Calculated properties

Sr2CaPtO6 (P2_1/c), T = 300 K by r2SCAN → size of cubic forces relative to harmonic forces in per cent for classical thermal motion 15, percentage contribution of four-phonon processes to the scattering of heat-carrying phonons 10, coherence contribution to lattice thermal conductivity in percent 11
CaBi2S4 (Cmcm) by r²SCAN+rVV10 → theoretical electronic band gap 1.40 eV